Computed values

W3B in Cmcm | r2SCAN | conventional cell volume: 212.3 Å³ | number of atoms in the cell: 16